{"compound": "HgZnCd₂S₄", "space_group": "#38", "method": "r2SCANh", "remark": "doubtful: it includes the strain energy of another functional's geometry", "energy of mixing from HgZn3S4 and HgCd3S4 in the Amm2 structure [meV/atom]": 13.88}